First-principles data

monoclinic LaSeS [P21/c, #14] by r²SCAN → energy above the hull (EAH) 0.0 meV/atom, cohesive energy E_c 5.24 eV per atom, mass density 5.62 g/cm3
hexagonal LaCeH2Te2 [P-6m2, #187] by r²SCAN → energy above the hull (EAH) 16 meV/atom, cohesive energy E_c 4.28 eV per atom, mass density 6.56 g/cm3
monoclinic PbPu2Cl8 [C2/m, #12] by r2SCAN+rVV10 → energy above the hull (EAH) 86 meV/atom, cohesive energy E_c 4.05 eV per atom, mass density 4.86 g/cm3, ΔE_f with SOC -2.095 eV per atom
monoclinic Cs2Dy2NpS6 [C2/m, #12] by r2SCAN+rVV10 (remark: 4f levels left out) → energy above the hull (EAH) 0.0 meV/atom, mass density 4.98 g/cm3, total moment (4f moments not included) 0.00 μB per formula unit, ΔE_f with SOC -2.084 eV per atom
monoclinic ThI3Cl [C2/m, #12] by r2SCAN+rVV10 → energy above the hull (EAH) 59 meV/atom, cohesive energy E_c 4.05 eV per atom, mass density 5.12 g/cm3, ΔE_f with SOC -1.634 eV per atom
orthorhombic MnAlF5 [Immm, #71] by r2SCAN+U → energy above the hull (EAH) 14 meV/atom, mass density 3.44 g/cm3; vs measured: MnAlF5 (Ama2): density = 3.52 g/cm³ (pycnometry)
triclinic KPtH2Cl8 [P-1, #2] by r2SCAN+rVV10 → energy above the hull (EAH) 68 meV/atom, cohesive energy E_c 2.72 eV per atom, mass density 3.10 g/cm3, ΔE_f with SOC -0.869 eV per atom
trigonal LaPtCrO6 [P-31c, #163] by r²SCAN → energy above the hull (EAH) 104 meV/atom, cohesive energy E_c 5.35 eV per atom, mass density 6.86 g/cm3, ΔE_f with SOC -2.011 eV per atom
BaY2F8 [P4/mmm] by r²SCAN → energy above the hull (EAH) 104 meV/atom, cohesive energy E_c 5.90 eV per atom, mass density 4.23 g/cm3; vs measured: BaY2F8 (C2/m): density = 5.08 g/cm³
orthorhombic RbYbCoO3 [Cmcm, #63] by r2SCAN+U → energy above the hull (EAH) 59 meV/atom, mass density 6.09 g/cm3, ΔE_f with SOC -2.226 eV per atom
monoclinic MgCdCl4 [C2/m, #12] by r2SCAN+rVV10 → energy above the hull (EAH) 10 meV/atom, cohesive energy E_c 3.22 eV per atom, mass density 3.29 g/cm3
monoclinic MnB12H12 [C2/m, #12] by r2SCAN+rVV10 → energy above the hull (EAH) 0.0 meV/atom, cohesive energy E_c 4.48 eV per atom, mass density 1.53 g/cm3
CsSb(PO4)2 [R-3] by r²SCAN → energy above the hull (EAH) 0.0 meV/atom, cohesive energy E_c 4.92 eV per atom, mass density 3.92 g/cm3, ΔE_f with SOC -2.185 eV per atom
triclinic C28H14F10N4 [P-1, #2] by r2SCAN+rVV10 → energy above the hull (EAH) 406 meV/atom, cohesive energy E_c 5.21 eV per atom, mass density 1.68 g/cm3
triclinic LiCoBO3 [P-1, #2] by r2SCAN+U → energy above the hull (EAH) 0.0 meV/atom, mass density 3.55 g/cm3
LaHoPdSe3 [P21/m] by r²SCAN (remark: 4f levels left out) → energy above the hull (EAH) 25 meV/atom, mass density 7.40 g/cm3